{"formula": "Mg3LaAs3", "sg": "P63mc", "xc": "r2SCAN+rVV10", "magnetic moment [μB per formula unit]": 0.00}
{"formula": "Ba2AcNpN4", "sg": "P2/m", "xc": "DFT-r2SCAN", "magnetic moment [μB per formula unit]": 1.77}
{"formula": "KCr3O8", "sg": "C2/m", "xc": "r2SCAN+U", "magnetic moment [μB per formula unit]": 0.00}
{"formula": "V3NbCo2", "sg": "P4/mmm", "xc": "DFT-PBEsol", "remark": "another spin order may be lower", "magnetic moment [μB per formula unit]": 2.59}
{"formula": "PdCs2I2Cl4", "sg": "I4/mmm", "xc": "r2SCAN+rVV10", "magnetic moment [μB per formula unit]": 0.00}
{"formula": "Ba2FeTl2O6", "sg": "I4/mmm", "xc": "PBE+U", "remark": "another spin order may be lower", "magnetic moment [μB per formula unit]": 3.83}
{"formula": "Na5Al3F14", "sg": "P4/mnc", "xc": "r2SCAN+rVV10", "magnetic moment [μB per formula unit]": 0.00}
{"formula": "W4Ti", "sg": "I4/mmm", "xc": "DFT-r2SCAN", "magnetic moment [μB per formula unit]": 0.00}
{"formula": "ReAg8", "sg": "I4/mmm", "xc": "DFT (LDA)", "remark": "another spin order may be lower", "magnetic moment [μB per formula unit]": 1.50}
{"formula": "TaO3H", "sg": "Cc", "xc": "r2SCAN+rVV10", "magnetic moment [μB per formula unit]": 0.00}
{"formula": "PbTaTi2C2", "sg": "P63/mmc", "xc": "DFT-r2SCAN", "magnetic moment [μB per formula unit]": 0.00}
{"formula": "thortveitite (Sc2Si2O7)", "sg": "C2/m", "xc": "r2SCAN+rVV10", "magnetic moment [μB per formula unit]": 0.00}
{"formula": "Co3Rh", "sg": "P-6m2", "xc": "DFT-r2SCAN", "magnetic moment [μB per formula unit]": 6.20}
{"formula": "Sc7Au8NiS16", "sg": "C2/m", "xc": "r2SCANh", "magnetic moment [μB per formula unit]": 1.00}
{"formula": "RuMn2Si", "sg": "I-4m2", "xc": "DFT-r2SCAN", "magnetic moment [μB per formula unit]": 0.01}
{"formula": "Fe4B6O13", "sg": "P63mc", "xc": "r2SCAN+U", "remark": "the magnetic order is undecided", "magnetic moment [μB per formula unit]": 8.00}
{"formula": "ZnMgP4", "sg": "Pc", "xc": "r2SCANh", "magnetic moment [μB per formula unit]": 0.00}
{"formula": "ZrNi5", "sg": "P6/mmm", "xc": "DFT-r2SCAN", "magnetic moment [μB per formula unit]": 1.54}
{"formula": "Ti5MnRh4", "sg": "P4/mmm", "xc": "DFT-r2SCAN", "magnetic moment [μB per formula unit]": 0.00}
{"formula": "Ag2Co3Nb2", "sg": "R3m", "xc": "DFT-PBEsol", "remark": "another spin order may be lower", "magnetic moment [μB per formula unit]": 2.62}
{"formula": "Sc2LiNaTe4", "sg": "R-3m", "xc": "r2SCAN+rVV10", "magnetic moment [μB per formula unit]": 0.00}
{"formula": "WPo3O9", "sg": "R-3", "xc": "DFT-r2SCAN", "magnetic moment [μB per formula unit]": 0.00}
{"formula": "Mn5Li6O10", "sg": "P1", "xc": "PBE+U", "remark": "another spin order may be lower", "magnetic moment [μB per formula unit]": 5.00}
{"formula": "SrFe2OS2", "sg": "Pmmn", "xc": "r2SCAN+rVV10", "magnetic moment [μB per formula unit]": 0.00}